Calculated properties

We ran optB88-vdW on CoIrW (Imm2, No. 44) and found that its unit cell volume (Z = 2) is 82.51 Å³.

When In (I4_1/amd, No. 141) is calculated with PBEsol, the unit cell volume is 106.2 Å³, the number of atoms in the cell is 4 and the volume per atom is 26.55 Å³.

We ran revPBE+D3(BJ) on BC7Cs (Amm2, No. 38) and found that its unit cell volume is 268.5 Å³ and its number of formula units Z is 2.

When Ag5Ba6Ge (Immm, No. 71) is calculated with r2SCAN, the unit cell volume is 811.9 Å³ and the number of atoms in the cell is 24.

We ran r2SCAN on Ca(PF6)F (P-1) and found that its unit cell volume is 212.4 Å³ and its number of atoms in the cell is 18.

When MgPd2Y (P4/mmm, No. 123) is calculated with HSE06, the unit cell volume is 75.62 Å³ and the number of atoms in the cell is 4.

When O4SiZn2 (Cmmm, No. 65) is calculated with optB88-vdW, the unit cell volume is 139.4 Å³, the number of atoms in the cell is 14 and the volume per atom is 9.958 Å³.

We ran r2SCAN on O5PbY2 (Pbam, No. 55) and found that its unit cell volume (16 atoms) is 198.7 Å³ and its volume per atom is 12.42 Å³.

When ClCu2H3O3 (C2/m, No. 12) is calculated with r2SCAN+U, the unit cell volume (36 atoms) is 377.3 Å³.

We ran PBE on Ge8S3Se2Te3 (C2/m, No. 12) and found that its unit cell volume is 753.6 Å³, its number of formula units Z is 2 and its volume per atom is 23.55 Å³.

When spinel MgS4Y2 is calculated with PBEsol, the unit cell volume (56 atoms) is 1347 Å³.

When Hf2Ru (P4/mmm, No. 123) is calculated with HSE06, the unit cell volume (Z = 2) is 112.3 Å³.